* InBiF6 (R-3): PET-MAD-S 1.6 (machine-learned potential) Voigt–Reuss–Hill shear modulus 13.84 GPa, modulus of elasticity (Hill average) 32.52 GPa, elastic stiffness coefficient c11 26.27 GPa, elastic stiffness coefficient c12 0.38 GPa, elastic stiffness coefficient c13 19.06 GPa, elastic stiffness coefficient c33 59.08 GPa